DFT results

La$_{2}$NiIr$_{3}$Al$_{4}$ (P$\bar{4}$m2, tetragonal) was studied in r²SCAN, where its energy above the convex hull equals 34 meV/atom, its energy of cohesion equals 5.68 eV/atom, its N(E$_{F}$) equals 0.57 per eV per atom, its γ$_{bare}$ equals 13.5 mJ/(mol K²), its ρ equals 9.12 g/cm3 and its formation energy per atom including spin-orbit coupling equals -0.842 eV/atom.

CuPdRh$_{2}$O$_{6}$ (Cmmm, orthorhombic) was studied in r2SCAN+U, where its energy above the convex hull equals 83 meV/atom, its N(E$_{F}$) equals 0.26 per eV per atom, its γ$_{bare}$ equals 6.2 mJ/(mol K²) and its ρ equals 7.14 g/cm3.

Within r²SCAN, SrAg2InGe (Imm2) is found to have an energy above the convex hull of 21 meV/atom, an energy of cohesion of 3.12 eV/atom, a N(E$_{F}$) of 0.38 per eV per atom, a γ$_{bare}$ of 4.55 mJ/(mol K²) and a ρ of 6.97 g/cm3.

Nb4SnGeB2 (P-6m2) was studied in r²SCAN, where its energy above the convex hull equals 102 meV/atom, its energy of cohesion equals 6.18 eV/atom, its N(E$_{F}$) equals 0.53 per eV per atom, its γ$_{bare}$ equals 9.92 mJ/(mol K²), its ρ equals 7.74 g/cm3 and its formation energy per atom including spin-orbit coupling equals -0.529 eV/atom.

Within r²SCAN, Zr$_{4}$Sn (Imma, orthorhombic) is found to have an energy above the convex hull of 105 meV/atom, an energy of cohesion of 5.44 eV/atom, a N(E$_{F}$) of 0.88 per eV per atom, a γ$_{bare}$ of 10.40 mJ/(mol K²), a ρ of 7.20 g/cm3 and a formation energy per atom including spin-orbit coupling of -0.233 eV/atom.

YAgGa$_{2}$Al (I$\bar{4}$m2, tetragonal) was studied in r²SCAN, where its energy above the convex hull equals 0.0 meV/atom, its energy of cohesion equals 3.75 eV/atom, its N(E$_{F}$) equals 0.19 per eV per atom, its γ$_{bare}$ equals 2.30 mJ/(mol K²) and its ρ equals 6.37 g/cm3.

SrIr2Zn2B (P4/mmm) was studied in r²SCAN, where its energy above the convex hull equals 10 meV/atom, its energy of cohesion equals 4.70 eV/atom, its N(E$_{F}$) equals 0.37 per eV per atom, its γ$_{bare}$ equals 5.22 mJ/(mol K²), its ρ equals 10.24 g/cm3 and its formation energy per atom including spin-orbit coupling equals -0.490 eV/atom.

Within r²SCAN, VAl$_{12}$ (Im$\bar{3}$, cubic) is found to have an energy above the convex hull of 35 meV/atom, an energy of cohesion of 3.74 eV/atom, a N(E$_{F}$) of 0.43 per eV per atom, a γ$_{bare}$ of 13.3 mJ/(mol K²) and a ρ of 2.92 g/cm3.

La$_{8}$GeAs$_{3}$Se$_{4}$ (R$\bar{3}$m, rhombohedral) was studied in r2SCAN+rVV10, where its energy above the convex hull equals 1 meV/atom, its energy of cohesion equals 5.63 eV/atom, its N(E$_{F}$) equals 0.36 per eV per atom, its γ$_{bare}$ equals 13.4 mJ/(mol K²) and its ρ equals 6.17 g/cm3.

Mg$_{3}$NiPd$_{2}$In$_{3}$ (P$\bar{6}$2m, hexagonal) was studied in r²SCAN, where its energy above the convex hull equals 13 meV/atom, its energy of cohesion equals 3.22 eV/atom, its N(E$_{F}$) equals 0.35 per eV per atom, its γ$_{bare}$ equals 7.38 mJ/(mol K²) and its ρ equals 7.06 g/cm3.

Y$_{4}$Mg$_{5}$Sn$_{6}$ (Cmc2$_{1}$, orthorhombic) was studied in r²SCAN, where its energy above the convex hull equals 14 meV/atom, its energy of cohesion equals 3.55 eV/atom, its N(E$_{F}$) equals 0.10 per eV per atom, its γ$_{bare}$ equals 3.6 mJ/(mol K²), its ρ equals 5.01 g/cm3 and its formation energy per atom including spin-orbit coupling equals -0.574 eV/atom.

Within r²SCAN, Ba$_{2}$AgAl$_{2}$ (C2/c, monoclinic) is found to have an energy above the convex hull of 67 meV/atom, an energy of cohesion of 3.05 eV/atom, a N(E$_{F}$) of 0.54 per eV per atom, a γ$_{bare}$ of 6.35 mJ/(mol K²) and a ρ of 4.61 g/cm3.

Mg$_{2}$MnPd$_{8}$ (C2/m, monoclinic) was studied in r²SCAN, where its energy above the convex hull equals 22 meV/atom, its energy of cohesion equals 4.03 eV/atom, its N(E$_{F}$) equals 0.45 per eV per atom, its γ$_{bare}$ equals 11.8 mJ/(mol K²) and its ρ equals 9.51 g/cm3.

Within r²SCAN, Ca$_{2}$Pt$_{4}$CuAs$_{3}$ (P$\bar{4}$m2, tetragonal) is found to have an energy above the convex hull of 93 meV/atom, an energy of cohesion of 4.69 eV/atom, a N(E$_{F}$) of 0.43 per eV per atom, a γ$_{bare}$ of 10.1 mJ/(mol K²), a ρ of 10.25 g/cm3 and a formation energy per atom including spin-orbit coupling of -0.730 eV/atom.

Within r²SCAN, Sc$_{6}$P$_{2}$S$_{3}$ (C2/m, monoclinic) is found to have an energy above the convex hull of 13 meV/atom, an energy of cohesion of 5.42 eV/atom, a N(E$_{F}$) of 0.46 per eV per atom, a γ$_{bare}$ of 11.9 mJ/(mol K²) and a ρ of 3.36 g/cm3.

Within r²SCAN, La2Au4GeSi3 (P-4m2) is found to have an energy above the convex hull of 20 meV/atom, an energy of cohesion of 4.61 eV/atom, a N(E$_{F}$) of 0.29 per eV per atom, a γ$_{bare}$ of 6.9 mJ/(mol K²), a ρ of 10.11 g/cm3 and a formation energy per atom including spin-orbit coupling of -0.693 eV/atom.

Within r²SCAN, Rb$_{2}$AcF$_{6}$ (Immm, orthorhombic) is found to have an energy above the convex hull of 101 meV/atom, an energy of cohesion of 4.41 eV/atom, a N(E$_{F}$) of 0.92 per eV per atom, a γ$_{bare}$ of 19.53 mJ/(mol K²), a ρ of 4.58 g/cm3 and a formation energy per atom including spin-orbit coupling of -3.284 eV/atom.

ordered BaGa$_{0.5}$Al$_{1.5}$ (Pmm2, orthorhombic) was studied in r²SCAN, where its energy above the convex hull equals 25 meV/atom, its energy of cohesion equals 3.30 eV/atom, its N(E$_{F}$) equals 0.43 per eV per atom, its γ$_{bare}$ equals 3.00 mJ/(mol K²) and its ρ equals 3.84 g/cm3.

Within r2SCAN+rVV10, Sr$_{8}$Au$_{2}$N (C2/m, monoclinic) is found to have an energy above the convex hull of 71 meV/atom, an energy of cohesion of 2.98 eV/atom, a N(E$_{F}$) of 0.55 per eV per atom, a γ$_{bare}$ of 14.3 mJ/(mol K²), a ρ of 4.31 g/cm3 and a formation energy per atom including spin-orbit coupling of -0.436 eV/atom.

Ce$_{3}$Al$_{4}$Si$_{6}$ (P$\bar{3}$m1, trigonal) was studied in r²SCAN, where its energy above the convex hull equals 0.0 meV/atom, its energy of cohesion equals 4.67 eV/atom, its N(E$_{F}$) equals 0.43 per eV per atom, its γ$_{bare}$ equals 13.1 mJ/(mol K²) and its ρ equals 4.24 g/cm3.

ordered SrZn$_{2}$In$_{1.5}$Ga$_{0.5}$ (P$\bar{4}$m2, tetragonal) was studied in r²SCAN, where its energy above the convex hull equals 67 meV/atom, its energy of cohesion equals 2.31 eV/atom, its N(E$_{F}$) equals 0.38 per eV per atom, its γ$_{bare}$ equals 4.50 mJ/(mol K²) and its ρ equals 6.13 g/cm3.

LaNi$_{6}$As$_{4}$ (P$\bar{6}$m2, hexagonal) was studied in r²SCAN, where its energy above the convex hull equals 115 meV/atom, its energy of cohesion equals 4.40 eV/atom, its N(E$_{F}$) equals 0.46 per eV per atom, its γ$_{bare}$ equals 12.0 mJ/(mol K²) and its ρ equals 8.42 g/cm3.

Within r2SCAN+rVV10, CsYAuTe3 (Cmcm) is found to have an energy above the convex hull of 50 meV/atom, an energy of cohesion of 3.83 eV/atom, a N(E$_{F}$) of 0.43 per eV per atom, a γ$_{bare}$ of 6.12 mJ/(mol K²), a ρ of 6.39 g/cm3 and a formation energy per atom including spin-orbit coupling of -1.095 eV/atom.

Ba$_{4}$HoPt$_{3}$O$_{12}$ (C2/m, monoclinic) was studied in r²SCAN, where its energy above the convex hull equals 7 meV/atom, its N(E$_{F}$) equals 0.40 per eV per atom, its γ$_{bare}$ equals 19.0 mJ/(mol K²), its ρ equals 8.23 g/cm3, its total moment (4f moments not included) equals 0.95 μB per formula unit and its formation energy per atom including spin-orbit coupling equals -2.134 eV/atom.